DFT results

TiVO4 in Pm / r²SCAN+U / computed minimum direct band gap 1.24 eV
CaRu2BGe2 in P4/mmm / PBEsol / B0 148 GPa
Mo2N3 in P-62m / r2SCAN / E_form -0.5 eV atom⁻¹
Sc3AsTe3 in I4_132 / r²SCAN+rVV10 / magnetic moment per atom 0.0 μB per atom
AgInSe2 in P3m1 / PBEsol (remark: doubtful) / average electron speed at the Fermi level 2.541 10⁵ m/s
Ag3AuZn4 in I4/mmm / r2SCAN (remark: metallic, and in good metals electrons carry most of the heat) / B/G 4.86 / longitudinal wave velocity 3.69 km s⁻¹ / transverse sound velocity 1.48 km s⁻¹ / average speed of sound 1.68 km s⁻¹ / Debye temperature θD 200 K / minimum lattice contribution to the thermal conductivity 0.59 W/(m·K)
Ni3Cu in P-6m2, (0001)-oriented surface, Ni termination above Ni and Ni / r2SCAN / work function Φ 4.9 eV
Mg2ScO2(BO3) in Pbam / r2SCAN / B/G 1.72 / longitudinal wave velocity 9.07 km s⁻¹ / transverse sound velocity 5.19 km s⁻¹ / average speed of sound 5.76 km s⁻¹ / Debye temperature θD 796 K / minimum lattice contribution to the thermal conductivity 2.3 W/(m·K)
LaCo4B in P6/mmm / r2SCAN / particle elongation (Gibbs–Wulff construction) 1.01 / equilibrium morphology flatness 1 / area fraction of the dominant facet family in the Wulff shape 43 % / mean surface energy of the equilibrium morphology 1.725 J/m² / formation energy at a particle size of 5 nm 0.075 eV atom⁻¹ / particle sphericity from the Wulff construction 0.97
ordered Ge0.4375Si0.5625 in P1 / r2SCAN / E_above_hull 9 meV per atom / atomization energy per atom 4.31 eV atom⁻¹ / ρ_calc 3.73 g/cm^3
Y8Rh3Pt2 in Cmmm / r2SCAN / average QTAIM charge of Y 1.53 e / average QTAIM charge of Rh -2.22 e / average QTAIM charge of Pt -2.77 e
amorphous Hf16.67O66.67Si16.67, interstitial aluminum atom, mean over sites / HSE06 (remark: this method failed its lab check; a learned potential made the glass) / (3+/2+) CTL above the VBM 3.94 eV / (3+/2+) CTL below the CBM 2.00 eV / (2+/1+) CTL above the VBM 3.47 eV / (2+/1+) CTL below the CBM 2.47 eV / (3+/1+) CTL above the VBM 3.71 eV / (3+/1+) CTL below the CBM 2.23 eV